SrZnOSe in P6₃mc (wavelength: 1064) was studied in crystal optics for second-harmonic generation (r²SCAN's bands, shifted to HSE06's gap), where its spatial walk-off in the optimum phase-matching direction for SHG of 1064 nm light equals 7.0 degrees, its birefringence at a wavelength of 1064 nm equals 0.223 and its shortest phase-matched second-harmonic wavelength equals 401 nm. Within crystal optics for second-harmonic generation (r²SCAN's bands, shifted to HSE06's gap), PON in P3₂ (wavelength: 1064) is found to have a spatial walk-off in the optimum phase-matching direction for SHG of 1064 nm light of 0.7 degrees, a birefringence at a wavelength of 1064 nm of 0.027 and a shortest phase-matched second-harmonic wavelength of 450 nm.